Simulation summary

Ag1 Al1 P2 Se6 [No. 5] was studied in r2SCAN+rVV10, where its 11 component of the elastic stiffness tensor in Voigt notation equals 101 GPa, its 12 component of the elastic stiffness tensor in Voigt notation equals 39.1 GPa, its 13 component of the elastic stiffness tensor in Voigt notation equals 5.7 GPa, its 22 component of the elastic stiffness tensor in Voigt notation equals 102 GPa, its 23 component of the elastic stiffness tensor in Voigt notation equals 6.7 GPa and its 33 component of the elastic stiffness tensor in Voigt notation equals 33.8 GPa.

O7 S1 Te2 [No. 31] was studied in r2SCAN+rVV10 and r2SCAN, where its 11 component of the elastic stiffness tensor in Voigt notation equals 115 GPa, its 12 component of the elastic stiffness tensor in Voigt notation equals 54.4 GPa, its 13 component of the elastic stiffness tensor in Voigt notation equals 27.4 GPa, its 22 component of the elastic stiffness tensor in Voigt notation equals 97.1 GPa, its 23 component of the elastic stiffness tensor in Voigt notation equals 26.2 GPa and its 33 component of the elastic stiffness tensor in Voigt notation equals 40.8 GPa.

Within r2SCAN, Cd1 O3 Ti1 [No. 62] is found to have a 44 component of the elastic stiffness tensor in Voigt notation of 92.5 GPa, a 55 component of the elastic stiffness tensor in Voigt notation of 104 GPa and a 66 component of the elastic stiffness tensor in Voigt notation of 97.0 GPa.

reidite (ZrSiO4) [I41/a] was studied in r2SCAN, where its 11 component of the elastic stiffness tensor in Voigt notation equals 449 GPa, its 12 component of the elastic stiffness tensor in Voigt notation equals 197 GPa, its 13 component of the elastic stiffness tensor in Voigt notation equals 156 GPa, its 33 component of the elastic stiffness tensor in Voigt notation equals 335 GPa, its 44 component of the elastic stiffness tensor in Voigt notation equals 98.4 GPa and its 66 component of the elastic stiffness tensor in Voigt notation equals 149 GPa.

Within r2SCAN, Ga5 Rh6 Sc1 [No. 65] is found to have a 44 component of the elastic stiffness tensor in Voigt notation of 92.0 GPa, a 55 component of the elastic stiffness tensor in Voigt notation of 89.1 GPa and a 66 component of the elastic stiffness tensor in Voigt notation of 65.7 GPa.

N4 Sc3 Ta1 [No. 65] was studied in r2SCAN, where its 11 component of the elastic stiffness tensor in Voigt notation equals 485 GPa, its 12 component of the elastic stiffness tensor in Voigt notation equals 118 GPa, its 13 component of the elastic stiffness tensor in Voigt notation equals 140 GPa, its 22 component of the elastic stiffness tensor in Voigt notation equals 520 GPa, its 23 component of the elastic stiffness tensor in Voigt notation equals 109 GPa and its 33 component of the elastic stiffness tensor in Voigt notation equals 490 GPa.

Ta2Pd4Pt [C2/m] was studied in r2SCAN, where its 44 component of the elastic stiffness tensor in Voigt notation equals 121 GPa, its 55 component of the elastic stiffness tensor in Voigt notation equals 83.0 GPa, its 66 component of the elastic stiffness tensor in Voigt notation equals 115 GPa, its 15 component of the elastic stiffness tensor in Voigt notation equals -17.9 GPa, its 25 component of the elastic stiffness tensor in Voigt notation equals 3.8 GPa and its 35 component of the elastic stiffness tensor in Voigt notation equals 2.8 GPa.

Within r2SCAN+U, Ag2 Cu1 F6 Ni1 [No. 14] is found to have a 44 component of the elastic stiffness tensor in Voigt notation of 24.3 GPa, a 55 component of the elastic stiffness tensor in Voigt notation of 23.9 GPa, a 66 component of the elastic stiffness tensor in Voigt notation of 39.0 GPa, a 15 component of the elastic stiffness tensor in Voigt notation of 6.1 GPa, a 25 component of the elastic stiffness tensor in Voigt notation of 0.4 GPa and a 35 component of the elastic stiffness tensor in Voigt notation of -1.5 GPa.

Al1 La4 Zn1 [No. 12] was studied in r2SCAN, where its 46 component of the elastic stiffness tensor in Voigt notation equals 2.4 GPa.

Within r2SCAN, Ba1 In1 Rh1 [No. 14] is found to have a 46 component of the elastic stiffness tensor in Voigt notation of -0.3 GPa.

Sc2 Te3 [No. 70] was studied in r2SCAN+rVV10, where its 44 component of the elastic stiffness tensor in Voigt notation equals 24.6 GPa, its 55 component of the elastic stiffness tensor in Voigt notation equals 31.3 GPa and its 66 component of the elastic stiffness tensor in Voigt notation equals 25.4 GPa.

Fe2 Ge3 O8 [No. 12] was studied in r2SCAN+U, where its 46 component of the elastic stiffness tensor in Voigt notation equals -10.6 GPa.